{"formula": "Sc₅Bi₃", "sg": "P6₃/mcm, #193", "xc": "r2SCAN meta-GGA", "Bader partial charge averaged over Sc sites [e]": 1.22, "Bader partial charge averaged over Bi sites [e]": -2.04}
{"formula": "Au(100)–monolayer PdSe₂ interface", "xc": "r2SCAN+rVV10", "work per unit area to rigidly separate the interface [J/m2]": 0.983, "interfacial spacing [Å]": 2.44, "contact work function [eV]": 5.17, "change in E_vac after adding the 2D layer [eV]": -0.589}
{"formula": "BaNiRhAs₂", "sg": "I4̄m2, #119", "xc": "r2SCAN meta-GGA", "resistivity × MFP, worst axis [×10⁻¹⁶ Ω m²]": 27.4}
{"formula": "Ca2Ir4Ge3Sb", "sg": "P-4m2", "xc": "r2SCAN meta-GGA", "N(EF) with SOC [per eV per atom]": 0.46}
{"formula": "Sr₃Ga₃Al₂", "sg": "Pnma, #62", "xc": "r2SCAN meta-GGA", "V/N [Å^3/atom]": 26.3}
{"formula": "Hf2ZrPt2", "sg": "P4/mbm", "xc": "r2SCAN meta-GGA", "ωp [eV]": 2.70, "square root of the mean-square Fermi velocity [×10⁵ m/s]": 2.39, "electrical resistivity times electron MFP [×10⁻¹⁶ Ω m²]": 18.3, "minimum plasma energy ħω_p [eV]": 2.31, "plasma frequency along the direction where it is highest [eV]": 3.35, "ρ0λ along the best axis [×10⁻¹⁶ Ω m²]": 12.5}
{"formula": "La₆MgSn₂S₁₄", "sg": "P3, #143", "xc": "r2SCAN meta-GGA", "⟨V_Bader⟩(La) [Å³]": 20.9, "⟨V_Bader⟩(Mg) [Å³]": 5.7, "⟨V_Bader⟩(Sn) [Å³]": 16.7, "⟨V_Bader⟩(S) [Å³]": 28.5}
{"formula": "β-Si3N4", "sg": "P63/m", "case": "interstitial Au", "xc": "HSE06 hybrid DFT", "E_ZPL (hole capture, initial charge 0) [eV]": 3.32, "Franck–Condon shift for hole capture at charge 0 [eV]": 0.85, "avg. phonon energy (h⁺ capture at q = 0) [meV]": 73, "lower-bound estimate of the Huang–Rhys parameter S for hole trapping in charge state 0": 11.7, "classical barrier for nonradiative hole capture in charge state 0 [eV]": 1.79, "PL peak position for radiative hole capture by the 0 charge state [eV]": 2.47}